Computed values

Q: What does r2SCAN+U give for Y4Ni3ZrO14 in No. 53?
A: The cell volume V is 498.5 Å³ and the number of formula units Z is 2.